Calculated properties

formula & space group & theory & result \\
\hline
RhRu3La2Ge4 & P-4m2 & r²SCAN & electron occupation of the 4d subshell per rhodium atom 8.3; normalized first moment of the occupied Rh 4d projected density of states about EF -2.93 eV; electron occupation of the 4s subshell per germanium atom 1.3; normalized first moment of the occupied Ge 4s projected density of states about EF -9.24 eV; electron occupation of the 4p subshell per germanium atom 2.7; normalized first moment of the occupied Ge 4p projected density of states about EF -3.42 eV \\
Zn2Sn3CuO6 & Cmm2 & HSE06+D3(BJ) & computed VBM–CBM gap 1.49 eV \\
C10H10CuN6O6 & P-1 & r²SCAN+rVV10 and HSE06 & static relative permittivity 3.6 \\
Tl2SiSe3 & P-1 & HSE06+SOC & intrinsic conductivity per unit relaxation time (σ/τ) at T = 900 K 6.7e-05 ×10¹⁸ per Ω m s \\